Computed values

PBEsol+DMFT predicts that NbW₃S₄Se₄ (P-6m2, #187) (-3% isotropic strain within the (0001) plane) has an electronic heat capacity coefficient γ of 13.18 mJ/(mol K²).

PBEsol+DMFT predicts that Co₂Pt₂PdNi (P4mm, #99) (+1.5% isotropic strain within the (001) plane) has an electronic heat capacity coefficient γ of 116.46 mJ/(mol K²).

PBEsol+DMFT gives LaZrNi₂Ge₂ (P-3m1, #164) an electronic heat capacity coefficient γ of 10.626 mJ/(mol K²).

PBEsol+DMFT predicts that TaZnNi (P63/mmc) has an electronic heat capacity coefficient γ of 4.020 mJ/(mol K²).

PBEsol+DMFT gives TaAgNiCu (I-4m2, #119) (using the TaRhNiCu cell parameters) an electronic heat capacity coefficient γ of 11.116 mJ/(mol K²).

PBEsol+DMFT predicts that ordered W₀.₅Mo₀.₅Si₀.₅Ge₁.₅ (Cm, #8) has an electronic heat capacity coefficient γ of 1.122 mJ/(mol K²).

PBEsol+DMFT predicts that CuPt-type PdAg has an electronic heat capacity coefficient γ of 1.270 mJ/(mol K²).

PBEsol+DMFT predicts that the (001) surface of PdPS (P213) (5.8 Å film) has an electronic heat capacity coefficient γ of 2.637 mJ/(mol K²).